Calculated properties

Calculations on V3O5F (Pmn2_1) with r2SCAN+U yield a √⟨u²⟩ per Cartesian component for V at 298 K of 0.063 angstrom, a √⟨u²⟩ per Cartesian component for O at 298 K of 0.075 angstrom and a √⟨u²⟩ per Cartesian component for F at 298 K of 0.083 angstrom.
With r2SCAN, we obtain for Sr2AuN (Cmcm) a √⟨u²⟩ per Cartesian component for Sr at 298 K of 0.097 angstrom, a √⟨u²⟩ per Cartesian component for Au at 298 K of 0.150 angstrom and a √⟨u²⟩ per Cartesian component for N at 298 K of 0.102 angstrom.
Calculations on Al8C3N4 (R-3m) with r2SCAN yield a √⟨u²⟩ per Cartesian component for Al at 298 K of 0.061 angstrom, a √⟨u²⟩ per Cartesian component for C at 298 K of 0.061 angstrom and a √⟨u²⟩ per Cartesian component for N at 298 K of 0.061 angstrom.
With r2SCAN+U, we obtain for InMoO4 (C2/c) a √⟨u²⟩ per Cartesian component for In at 298 K of 0.073 angstrom, a √⟨u²⟩ per Cartesian component for Mo at 298 K of 0.063 angstrom and a √⟨u²⟩ per Cartesian component for O at 298 K of 0.083 angstrom.
Calculations on P2S7 (P2_1/c) with r2SCAN+rVV10 yield a √⟨u²⟩ per Cartesian component for P at 298 K of 0.150 angstrom and a √⟨u²⟩ per Cartesian component for S at 298 K of 0.174 angstrom.
With r2SCAN, we obtain for pyrostilpnite (silver thioantimonite) a √⟨u²⟩ per Cartesian component for Ag at 298 K of 0.192 angstrom, a √⟨u²⟩ per Cartesian component for Sb at 298 K of 0.136 angstrom and a √⟨u²⟩ per Cartesian component for S at 298 K of 0.143 angstrom.
With r2SCAN, we obtain for LuCuO2 (R-3m) a √⟨u²⟩ per Cartesian component for Lu at 298 K of 0.081 angstrom, a √⟨u²⟩ per Cartesian component for Cu at 298 K of 0.117 angstrom and a √⟨u²⟩ per Cartesian component for O at 298 K of 0.083 angstrom.
Calculations on CaBiRuO6 (P-31c) with r2SCAN yield a √⟨u²⟩ per Cartesian component for Ca at 298 K of 0.087 angstrom, a √⟨u²⟩ per Cartesian component for Bi at 298 K of 0.076 angstrom, a √⟨u²⟩ per Cartesian component for Ru at 298 K of 0.071 angstrom and a √⟨u²⟩ per Cartesian component for O at 298 K of 0.091 angstrom.
Calculations on Hf3GaC (Cmcm) with r2SCAN yield a √⟨u²⟩ per Cartesian component for Hf at 298 K of 0.060 angstrom, a √⟨u²⟩ per Cartesian component for Ga at 298 K of 0.074 angstrom and a √⟨u²⟩ per Cartesian component for C at 298 K of 0.065 angstrom.
With r2SCAN+rVV10, we obtain for Cd4Te3S (Pmn2_1) a √⟨u²⟩ per Cartesian component for Cd at 298 K of 0.154 angstrom, a √⟨u²⟩ per Cartesian component for Te at 298 K of 0.134 angstrom and a √⟨u²⟩ per Cartesian component for S at 298 K of 0.129 angstrom.
Calculations on SrRhGe3 (I4mm) with r2SCAN yield a √⟨u²⟩ per Cartesian component for Sr at 298 K of 0.092 angstrom, a √⟨u²⟩ per Cartesian component for Rh at 298 K of 0.076 angstrom and a √⟨u²⟩ per Cartesian component for Ge at 298 K of 0.093 angstrom.
With r2SCAN, we obtain for ScSn2 (I4_1/amd) a √⟨u²⟩ per Cartesian component for Sc at 298 K of 0.092 angstrom and a √⟨u²⟩ per Cartesian component for Sn at 298 K of 0.095 angstrom.
With r2SCAN, we obtain for Ba2Lu2O5 (Ima2) a √⟨u²⟩ per Cartesian component for Ba at 298 K of 0.089 angstrom, a √⟨u²⟩ per Cartesian component for Lu at 298 K of 0.073 angstrom and a √⟨u²⟩ per Cartesian component for O at 298 K of 0.102 angstrom.
With r2SCAN+rVV10, we obtain for Tb7MnBr12 (R-3) a √⟨u²⟩ per Cartesian component for Tb at 298 K of 0.113 angstrom, a √⟨u²⟩ per Cartesian component for Mn at 298 K of 0.102 angstrom and a √⟨u²⟩ per Cartesian component for Br at 298 K of 0.145 angstrom.
Calculations on PdAs2 (C2/c) with r2SCAN yield a √⟨u²⟩ per Cartesian component for Pd at 298 K of 0.082 angstrom and a √⟨u²⟩ per Cartesian component for As at 298 K of 0.079 angstrom.
With r2SCAN, we obtain for Cu2InO4 (I41/a) a √⟨u²⟩ per Cartesian component for Cu at 298 K of 0.065 angstrom, a √⟨u²⟩ per Cartesian component for In at 298 K of 0.069 angstrom and a √⟨u²⟩ per Cartesian component for O at 298 K of 0.075 angstrom.
With r2SCAN+rVV10, we obtain for beta-GaS (P63/mmc) a √⟨u²⟩ per Cartesian component for Ga at 298 K of 0.104 angstrom and a √⟨u²⟩ per Cartesian component for S at 298 K of 0.103 angstrom.
With r2SCAN, we obtain for orthorhombic gadolinium molybdate a √⟨u²⟩ per Cartesian component for Gd at 298 K of 0.085 angstrom, a √⟨u²⟩ per Cartesian component for Mo at 298 K of 0.085 angstrom and a √⟨u²⟩ per Cartesian component for O at 298 K of 0.132 angstrom.
Calculations on Ag4HfTe4 (I-42m) with r2SCAN+rVV10 yield a √⟨u²⟩ per Cartesian component for Ag at 298 K of 0.172 angstrom, a √⟨u²⟩ per Cartesian component for Hf at 298 K of 0.102 angstrom and a √⟨u²⟩ per Cartesian component for Te at 298 K of 0.144 angstrom.
Calculations on Ga2Al2GeO8 (C2/m) with r2SCAN yield a √⟨u²⟩ per Cartesian component for Ga at 298 K of 0.060 angstrom, a √⟨u²⟩ per Cartesian component for Al at 298 K of 0.059 angstrom, a √⟨u²⟩ per Cartesian component for Ge at 298 K of 0.056 angstrom and a √⟨u²⟩ per Cartesian component for O at 298 K of 0.069 angstrom.
With r2SCAN, we obtain for CaGd2O4 (Fd-3m) a √⟨u²⟩ per Cartesian component for Ca at 298 K of 0.081 angstrom, a √⟨u²⟩ per Cartesian component for Gd at 298 K of 0.073 angstrom and a √⟨u²⟩ per Cartesian component for O at 298 K of 0.083 angstrom.
With r2SCAN, we obtain for famatinite (Cu3SbS4) a √⟨u²⟩ per Cartesian component for Cu at 298 K of 0.124 angstrom, a √⟨u²⟩ per Cartesian component for Sb at 298 K of 0.091 angstrom and a √⟨u²⟩ per Cartesian component for S at 298 K of 0.100 angstrom.
Calculations on RhPSe (P2_13) with r2SCAN yield a √⟨u²⟩ per Cartesian component for Rh at 298 K of 0.052 angstrom, a √⟨u²⟩ per Cartesian component for P at 298 K of 0.059 angstrom and a √⟨u²⟩ per Cartesian component for Se at 298 K of 0.057 angstrom.
Calculations on BaHo2O4 (Pnma) with r2SCAN yield a √⟨u²⟩ per Cartesian component for Ba at 298 K of 0.078 angstrom, a √⟨u²⟩ per Cartesian component for Ho at 298 K of 0.064 angstrom and a √⟨u²⟩ per Cartesian component for O at 298 K of 0.080 angstrom.
With r2SCAN, we obtain for sodium yttrium sulfate (P2_1/m) a √⟨u²⟩ per Cartesian component for Na at 298 K of 0.142 angstrom, a √⟨u²⟩ per Cartesian component for Y at 298 K of 0.084 angstrom, a √⟨u²⟩ per Cartesian component for S at 298 K of 0.086 angstrom and a √⟨u²⟩ per Cartesian component for O at 298 K of 0.115 angstrom.
With r2SCAN, we obtain for AgCo5S8 (F-43m) a √⟨u²⟩ per Cartesian component for Ag at 298 K of 0.091 angstrom, a √⟨u²⟩ per Cartesian component for Co at 298 K of 0.073 angstrom and a √⟨u²⟩ per Cartesian component for S at 298 K of 0.077 angstrom.
Calculations on EuPtSi (P213) with r2SCAN yield a √⟨u²⟩ per Cartesian component for Eu at 298 K of 0.099 angstrom, a √⟨u²⟩ per Cartesian component for Pt at 298 K of 0.088 angstrom and a √⟨u²⟩ per Cartesian component for Si at 298 K of 0.094 angstrom.
Calculations on Sr2Ca2BiSbO (I4mm) with r2SCAN+rVV10 yield a √⟨u²⟩ per Cartesian component for Sr at 298 K of 0.102 angstrom, a √⟨u²⟩ per Cartesian component for Ca at 298 K of 0.092 angstrom, a √⟨u²⟩ per Cartesian component for Bi at 298 K of 0.090 angstrom, a √⟨u²⟩ per Cartesian component for Sb at 298 K of 0.089 angstrom and a √⟨u²⟩ per Cartesian component for O at 298 K of 0.104 angstrom.
With r2SCAN, we obtain for ZnPtTeO6 (P4_2nm) a √⟨u²⟩ per Cartesian component for Zn at 298 K of 0.070 angstrom, a √⟨u²⟩ per Cartesian component for Pt at 298 K of 0.047 angstrom, a √⟨u²⟩ per Cartesian component for Te at 298 K of 0.049 angstrom and a √⟨u²⟩ per Cartesian component for O at 298 K of 0.077 angstrom.
Calculations on HfFeSi (Pnma) with r2SCAN yield a √⟨u²⟩ per Cartesian component for Hf at 298 K of 0.058 angstrom, a √⟨u²⟩ per Cartesian component for Fe at 298 K of 0.065 angstrom and a √⟨u²⟩ per Cartesian component for Si at 298 K of 0.064 angstrom.
With r2SCAN, we obtain for Ru2HfSi (Fm-3m) a √⟨u²⟩ per Cartesian component for Ru at 298 K of 0.053 angstrom, a √⟨u²⟩ per Cartesian component for Hf at 298 K of 0.052 angstrom and a √⟨u²⟩ per Cartesian component for Si at 298 K of 0.071 angstrom.
Calculations on Pb2O(SO4) (C2/m) with r2SCAN yield a √⟨u²⟩ per Cartesian component for Pb at 298 K of 0.127 angstrom, a √⟨u²⟩ per Cartesian component for S at 298 K of 0.121 angstrom and a √⟨u²⟩ per Cartesian component for O at 298 K of 0.161 angstrom.